compound  symmetry  case  method  remark  result
monoclinic ScVTe$_{2}$O$_{8}$  P2$_{1}$/c  O vacancy, crystallographic site 4e, x/a = 0.24, y/b = 0.57, z/c = 0.86  DD-RSH-CAM  -  charge-state transition level (+2/+1) referenced to the VBM 2.05 eV; charge-state transition level (+2/+1) under the CBM 3.06 eV
ZnO (zinc oxide)  -  Si on the Zn site paired with F on the O site  PBE0  F_O–Si_Zn(+1) has rearranged away from the named sites; at or just beyond a band edge in HSE06  charge-state transition level (+3/+1) referenced to the VBM 3.00 eV; charge-state transition level (+3/+1) under the CBM 0.21 eV
triclinic MgS$_{2}$O$_{7}$  P-1  N on the O site, 2i Wyckoff site with reduced coordinates (0.22, 0.52, 0.86)  HSE06  -  charge-state transition level (0/−1) referenced to the VBM 2.86 eV; charge-state transition level (0/−1) under the CBM 5.00 eV
tetragonal ZnBr$_{2}$ (zinc bromide)  I4$_{1}$/acd  interstitial H  HSE06  -  charge-state transition level (+1/−1) referenced to the VBM 2.65 eV; charge-state transition level (+1/−1) under the CBM 1.87 eV
monoclinic Y2O3  C2/m  O vacancy, site 4i at 0.03 0 0.66  r2SCAN with HSE06 band edges  further charges may be stable  charge-state transition level (−1/−2) referenced to the VBM 5.41 eV; charge-state transition level (−1/−2) under the CBM 0.19 eV
monoclinic Bi$_{3}$InMo$_{2}$O$_{12}$ (bismuth indium molybdenum oxide)  C2/c  vanadium on the In site  r2SCAN with HSE06 band edges  -  charge-state transition level (+2/+1) referenced to the VBM 2.09 eV; charge-state transition level (+2/+1) under the CBM 1.87 eV; charge-state transition level (+1/0) referenced to the VBM 2.34 eV; charge-state transition level (+1/0) under the CBM 1.62 eV
RbIn5S8  C2/m  interstitial S  HSE06  further charges may be stable  charge-state transition level (+4/+2) referenced to the VBM 0.38 eV; charge-state transition level (+4/+2) under the CBM 1.95 eV; charge-state transition level (+2/0) referenced to the VBM 1.22 eV; charge-state transition level (+2/0) under the CBM 1.11 eV
monoclinic Ba$_{2}$Hf$_{3}$O$_{8}$ (barium hafnium oxide)  C2/m  Hf self-interstitial  HSE06  -  charge-state transition level (+4/+3) referenced to the VBM 4.01 eV; charge-state transition level (+4/+3) under the CBM 1.69 eV; charge-state transition level (+3/+2) referenced to the VBM 5.00 eV; charge-state transition level (+3/+2) under the CBM 0.70 eV
tetragonal Rb$_{2}$K$_{2}$OI$_{2}$  I4/mmm  Ho on the K site  r2SCAN+rVV10 with HSE06 band edges  further charges may be stable; 4f levels left out  charge-state transition level (+2/+1) referenced to the VBM 1.48 eV; charge-state transition level (+2/+1) under the CBM 0.96 eV; charge-state transition level (+1/0) referenced to the VBM 2.21 eV
CdGeAsP  Cc  O on P's site  r2SCAN with HSE06 band edges  -  charge-state transition level (+1/0) referenced to the VBM 0.52 eV; charge-state transition level (+1/0) under the CBM 0.51 eV; charge-state transition level (0/−1) referenced to the VBM 0.55 eV; charge-state transition level (0/−1) under the CBM 0.48 eV
alpha-Zn$_{2}$V$_{2}$O$_{7}$  -  antisite Zn on the vanadium sublattice  r2SCAN with HSE06 band edges  further charges may be stable  charge-state transition level (−2/−3) referenced to the VBM 2.70 eV; charge-state transition level (−2/−3) under the CBM 1.33 eV
a-Sc$_{40}$O$_{60}$  -  Si on the Sc site, arithmetic mean over sites  HSE06  this method failed its lab check; a learned potential made the glass; the carrier often lies away from the defect  charge-state transition level (+1/0) referenced to the VBM 4.90 eV; charge-state transition level (+1/0) under the CBM 0.59 eV; charge-state transition level (0/−1) referenced to the VBM 4.60 eV; charge-state transition level (0/−1) under the CBM 0.88 eV
Y2TeSe2  Immm  Dy on Y's site  r2SCAN+rVV10 with HSE06 band edges  4f levels left out  charge-state transition level (+1/0) referenced to the VBM 0.03 eV; charge-state transition level (+1/0) under the CBM 2.10 eV
Cu2MgSiSe4  Pmn21  Al on Mg's site  r2SCAN with HSE06 band edges  -  charge-state transition level (+1/0) referenced to the VBM 1.86 eV; charge-state transition level (+1/0) under the CBM 0.24 eV; charge-state transition level (0/−1) referenced to the VBM 2.04 eV; charge-state transition level (0/−1) under the CBM 0.06 eV
monoclinic LaY$_{7}$O$_{12}$ (lanthanum yttrium oxide)  C2/c  Zr on the Y site, crystallographic site 4b, atomic coordinates (0, 0.5, 0)  HSE06  further charges may be stable  charge-state transition level (+1/0) referenced to the VBM 4.93 eV; charge-state transition level (+1/0) under the CBM 0.63 eV; charge-state transition level (0/−1) referenced to the VBM 5.44 eV; charge-state transition level (0/−1) under the CBM 0.13 eV
HfZrO4  Pc  Al on Hf's site next to La on Hf's site, an ordered alloy  r²SCAN  the host may rearrange around Al_Hf–La_Hf(+1); the host may rearrange around Al_Hf–La_Hf(0)  charge-state transition level (+1/0) referenced to the VBM -0.20 eV
Si  -  interstitial Ni paired with S at a substitutional site  HSE06  -  charge-state transition level (+2/+1) referenced to the VBM 0.49 eV; charge-state transition level (+2/+1) under the CBM 0.65 eV; charge-state transition level (+1/0) referenced to the VBM 0.53 eV; charge-state transition level (+1/0) under the CBM 0.61 eV
orthorhombic Zn$_{2}$GaO$_{2}$N  Cmc2$_{1}$  Si on the Ga site  r2SCAN with HSE06 band edges  -  charge-state transition level (+1/0) referenced to the VBM 2.61 eV; charge-state transition level (+1/0) under the CBM 0.03 eV
quartz (SiO$_{2}$)  P3$_{2}$21  Ge on the Si site  PBE0  -  charge-state transition level (0/−1) referenced to the VBM 7.60 eV
triclinic Ca$_{5}$Ge$_{3}$O$_{11}$  P-1  antisite Ge on the Ca sublattice, 2i Wyckoff site with reduced coordinates (0.29, 0.7, 0.0)  r2SCAN with HSE06 band edges  further charges may be stable  charge-state transition level (+2/0) referenced to the VBM 2.93 eV; charge-state transition level (+2/0) under the CBM 2.26 eV
orthorhombic ZnInGaO$_{4}$ (zinc indium gallium oxide)  Cmcm  Li on the Zn site  r2SCAN with HSE06 band edges  further charges may be stable  charge-state transition level (0/−1) referenced to the VBM 1.19 eV; charge-state transition level (0/−1) under the CBM 1.55 eV
monoclinic InAlTe$_{3}$ (indium aluminum telluride)  Cc  Sn on the In site  HSE06  -  charge-state transition level (+1/0) referenced to the VBM 0.88 eV; charge-state transition level (+1/0) under the CBM 0.73 eV; charge-state transition level (0/−1) referenced to the VBM 1.03 eV; charge-state transition level (0/−1) under the CBM 0.57 eV
Ga3AlP4  I-42m  C on P's site  HSE06  -  charge-state transition level (0/−1) referenced to the VBM 0.07 eV; charge-state transition level (0/−1) under the CBM 2.22 eV
wurtzite InSb  -  Sb vacancy  r2SCAN+rVV10 with HSE06 band edges  -  charge-state transition level (+1/−1) referenced to the VBM 0.20 eV; charge-state transition level (+1/−1) under the CBM 0.17 eV
BaCa(CO3)2  P21/m  interstitial O  HSE06  further charges may be stable  charge-state transition level (0/−2) referenced to the VBM 2.43 eV; charge-state transition level (0/−2) under the CBM 4.29 eV
monoclinic Rb$_{2}$WO$_{4}$ (rubidium tungsten oxide)  C2/m  Sr on the Rb site, 4i Wyckoff site with reduced coordinates (0.34, 0, 0.26)  r2SCAN with HSE06 band edges  -  charge-state transition level (+1/0) referenced to the VBM 5.31 eV; charge-state transition level (+1/0) under the CBM 0.86 eV; charge-state transition level (0/−1) referenced to the VBM 5.98 eV; charge-state transition level (0/−1) under the CBM 0.19 eV
orthorhombic Ba$_{2}$VN$_{3}$ (barium vanadium nitride)  Cmce  vanadium self-interstitial  HSE06  further charges may be stable  charge-state transition level (+5/+3) referenced to the VBM 0.60 eV; charge-state transition level (+5/+3) under the CBM 1.80 eV; charge-state transition level (+3/+2) referenced to the VBM 1.17 eV; charge-state transition level (+3/+2) under the CBM 1.24 eV
orthorhombic LaInS$_{3}$ (lanthanum indium sulfide)  Pnma  S self-interstitial  HSE06  -  charge-state transition level (+2/0) referenced to the VBM 0.59 eV; charge-state transition level (+2/0) under the CBM 1.20 eV
trigonal K$_{2}$TeO$_{3}$  P-3  O vacancy  r2SCAN with HSE06 band edges  -  charge-state transition level (+2/+1) referenced to the VBM 1.71 eV; charge-state transition level (+2/+1) under the CBM 3.04 eV; charge-state transition level (+1/0) referenced to the VBM 1.98 eV; charge-state transition level (+1/0) under the CBM 2.77 eV; charge-state transition level (0/−1) referenced to the VBM 4.42 eV; charge-state transition level (0/−1) under the CBM 0.33 eV
orthorhombic CsTmZnSe$_{3}$ (cesium thulium zinc selenide)  Cmcm  Se vacancy, 8f site at (0, 0.38, 0.56)  HSE06  further charges may be stable; 4f levels left out  charge-state transition level (+2/+1) referenced to the VBM 1.23 eV; charge-state transition level (+2/+1) under the CBM 1.83 eV; charge-state transition level (+1/0) referenced to the VBM 1.31 eV; charge-state transition level (+1/0) under the CBM 1.76 eV
monoclinic YWN$_{3}$ (yttrium tungsten nitride)  P2$_{1}$/m  Y self-interstitial  HSE06  -  charge-state transition level (+3/+2) referenced to the VBM 1.76 eV; charge-state transition level (+3/+2) under the CBM 0.63 eV; charge-state transition level (+2/+1) referenced to the VBM 2.08 eV; charge-state transition level (+2/+1) under the CBM 0.31 eV; charge-state transition level (+1/0) referenced to the VBM 2.22 eV; charge-state transition level (+1/0) under the CBM 0.16 eV
LiTa3O8  C2/c  C on O's site, site 8f at 0.12 0.32 0.08  HSE06  -  charge-state transition level (+4/+2) referenced to the VBM 2.82 eV; charge-state transition level (+4/+2) under the CBM 2.16 eV; charge-state transition level (+2/+1) referenced to the VBM 3.23 eV; charge-state transition level (+2/+1) under the CBM 1.75 eV